DFT results

[r²SCAN] intermetallic NiCuIn [#216]: electron-phonon coupling parameter = 0.401, 300 K electron mean free path = 9.913 nm
[PBEsol] KHg2-type Al2Sr: electron-phonon coupling parameter = 0.177, 300 K electron mean free path = 15.82 nm
[r²SCAN] C54 TiSi2 [Fddd], -1.2% uniaxial strain along [001]: electron-phonon coupling parameter = 0.293, 300 K electron mean free path = 12.62 nm
[r²SCAN] Ti3InO [Cmmm]: electron-phonon coupling parameter = 0.350, 300 K electron mean free path = 3.545 nm
[r²SCAN] Ta2TiN3 [Amm2]: electron-phonon coupling parameter = 0.428, 300 K electron mean free path = 3.740 nm
[r²SCAN] Al3Si (aluminum silicide) [#221], constrained to the Al3Ge lattice: electron-phonon coupling parameter = 1.148, 300 K electron mean free path = 7.300 nm
[PBEsol] intermetallic Ba2Zn3 [#71], constrained to the Ca2Zn3 lattice: electron-phonon coupling parameter = 0.738, 300 K electron mean free path = 3.589 nm
[PBEsol] intermetallic InAl3 [#65]: electron-phonon coupling parameter = 0.718, 300 K electron mean free path = 10.60 nm
[r²SCAN] Ti3InB4 (titanium indium boride) [#47]: electron-phonon coupling parameter = 0.331, 300 K electron mean free path = 6.801 nm
[PBEsol] Al2Ga2N3P [#156], uniaxially strained by +1.6% along [1-100] (remark: doubtful): electron-phonon coupling parameter = 0.165, 300 K electron mean free path = 40.35 nm